Calculated properties

We ran HSE06 on Li2SiSeS2 (Cc, #9) and found that its formation energy is -1.12 eV/atom.